DFT results

Crystal & Symmetry & Method & Total spin moment per formula unit [μB] \\
\hline
monoclinic BaPbO₂ & C2/c & DFT (r2SCAN) & 0.00 \\